{"compound": "Ga2TeSe", "space_group": "P3m1", "system": "ordered, space group P3m1, 0% unlike pairs", "method": "rev-vdW-DF2", "energy relative to the P-6m2 order with 33% unlike pairs [meV/atom]": 1.019}